1. Hg3S6SeZn4 (#160), at a pressure of 1 GPa: PBEsol minimum optical phonon frequency ω_min at the Γ point (imaginary modes negative) 12.45 1/cm
2. CGaMo2 (#160): PET-OMAD-S (machine-learned potential) minimum optical phonon frequency ω_min at the Γ point (imaginary modes negative) 120.4 1/cm
3. GeSi5Sn2 (#35): LDA minimum optical phonon frequency ω_min at the Γ point (imaginary modes negative) 68.85 1/cm
4. cubic BaMoO3, (001) biaxial strain, ε = +2.4%: r2SCAN minimum optical phonon frequency ω_min at the Γ point (imaginary modes negative) 132.9 1/cm
5. AsCoO6Sr2 (#87): PET-OMat-S (machine-learned potential) (remark: not the ground state) minimum optical phonon frequency ω_min at the Γ point (imaginary modes negative) -118.3 1/cm
6. Hg2Zn4TeSSe4 (C2), +2.4% shear strain between [100] and [010]: HSE06 minimum optical phonon frequency ω_min at the Γ point (imaginary modes negative) 24.87 1/cm
7. MoS3SeW (#156), uniaxially strained by +3.6% along [0001], zero transverse strain: GFN1-xTB (tight binding) (remark: doubtful: it relaxed to a cell whose proportions differ from the given one's by over 8%) minimum optical phonon frequency ω_min at the Γ point (imaginary modes negative) 16.57 1/cm
8. AgCdLiO2 (#156): MACE-MPA-0 (machine-learned potential) minimum optical phonon frequency ω_min at the Γ point (imaginary modes negative) 47.02 1/cm
9. Ga2Te5 (I4/m), +2.25% uniaxial strain along [100], other dimensions held: PBEsol minimum optical phonon frequency ω_min at the Γ point (imaginary modes negative) 59.01 1/cm
10. SSc4Se3Te2 (#5), (010) biaxial strain, ε = +1%: PBEsol minimum optical phonon frequency ω_min at the Γ point (imaginary modes negative) 28.22 1/cm
11. CsSTeY (#160): PET-MAD-S 1.6 (machine-learned potential) minimum optical phonon frequency ω_min at the Γ point (imaginary modes negative) 58.62 1/cm
12. AuLaTe4Zn2 (#10): PET-OMat-S (machine-learned potential) minimum optical phonon frequency ω_min at the Γ point (imaginary modes negative) -64.68 1/cm
13. CrMo3Ru2 (#166), (11-20) biaxial strain, ε = -1.2%: HSE06 minimum optical phonon frequency ω_min at the Γ point (imaginary modes negative) 68.93 1/cm
14. Nb3Ta4 (#191): MACE-MPA-0 (machine-learned potential) minimum optical phonon frequency ω_min at the Γ point (imaginary modes negative) 43.52 1/cm
15. Ga3AlP2As2 (R3m), +3% biaxial strain in the (11-20) plane, other dimensions held: PBEsol minimum optical phonon frequency ω_min at the Γ point (imaginary modes negative) 55.38 1/cm
16. FeMn5 (#65): PBEsol (remark: doubtful) minimum optical phonon frequency ω_min at the Γ point (imaginary modes negative) 162.1 1/cm
17. In2AlP2As (P-3m1): PBEsol minimum optical phonon frequency ω_min at the Γ point (imaginary modes negative) 83.82 1/cm
18. AgS4Sn2Y (#10): r2SCAN minimum optical phonon frequency ω_min at the Γ point (imaginary modes negative) -50.82 1/cm
19. Au2CaS3SnTe (#8): PET-MAD-S 1.6 (machine-learned potential) minimum optical phonon frequency ω_min at the Γ point (imaginary modes negative) 39.20 1/cm
20. niobium phosphide (#62), using the WP cell parameters: PBEsol minimum optical phonon frequency ω_min at the Γ point (imaginary modes negative) 149.1 1/cm
21. Au2GaSb (R-3m): PBEsol minimum optical phonon frequency ω_min at the Γ point (imaginary modes negative) 73.82 1/cm
22. MoPt2-type Pt2V: SG4 minimum optical phonon frequency ω_min at the Γ point (imaginary modes negative) 112.5 1/cm
23. OTi6 (#162), (11-20) biaxial strain, ε = -1%: SevenNet-l3i5 (machine-learned potential) minimum optical phonon frequency ω_min at the Γ point (imaginary modes negative) 129.8 1/cm
24. Al3Cu3Ni2 (#189): PBEsol minimum optical phonon frequency ω_min at the Γ point (imaginary modes negative) 85.42 1/cm, phonon-limited basal-plane resistivity at 300 K 7.723 μΩ-cm, c-axis ρ_e-ph at 300 K 7.598 μΩ-cm, dimensionless electron–phonon coupling λ_el-ph 0.216, electronic mean free path at T = 300 K 16.68 nm